First-principles data

We ran r²SCAN+U+rVV10 on Fe2InBr6Cl2 (P1, No. 1) and found that its unit cell volume is 350.1 Å³, its number of formula units Z is 1 and its volume per atom is 31.83 Å³.
We ran PET-OMat-S (machine-learned potential) on MgCdHgS3 (Imm2, No. 44) and found that its unit cell volume is 304.1 Å³, its number of formula units Z is 2 and its volume per atom is 25.34 Å³.
When Ni2NbSn (Fm-3m) is calculated with rev-vdW-DF2, the unit cell volume is 234.1 Å³ and the number of formula units Z is 4.
When SnGeSi2O8 (P1, No. 1) is calculated with rigid-ion Morse (force field), the unit cell volume (12 atoms) is 199.3 Å³.
When Ca3Zn2As4 (C2/m, No. 12) is calculated with r2SCAN, the unit cell volume (18 atoms) is 399.7 Å³.
When Ba4BiI5 (Immm, No. 71) is calculated with r2SCAN, the unit cell volume is 997.1 Å³, the number of atoms in the cell is 20 and the volume per atom is 49.86 Å³.
When In2LaPt (Cmcm, No. 63) is calculated with PET-MAD-S 1.6 (machine-learned potential), the unit cell volume (Z = 4) is 377.8 Å³.
We ran r2SCAN on SrCa2Pd8Pt (R-3m) and found that its unit cell volume (hexagonal axes) is 668.5 Å³, its number of formula units Z is 3 and its volume per atom is 18.57 Å³.
When Sb2As4Te3 (P-3m1) is calculated with r²SCAN+D4, the unit cell volume is 239.1 Å³ and the number of formula units Z is 1.
We ran PET-OMat-S (machine-learned potential) on In6P2AsSb3 (P3m1) and found that its unit cell volume (12 atoms) is 382.7 Å³.
When ordered HfSi1.5Ge2.5 (R3m, No. 160) is calculated with r2SCAN, the unit cell volume (hexagonal axes, 30 atoms) is 719.5 Å³.
We ran r2SCAN on Sr2CuO3 (Immm) and found that its unit cell volume is 174.6 Å³, its number of atoms in the cell is 12 and its volume per atom is 14.55 Å³.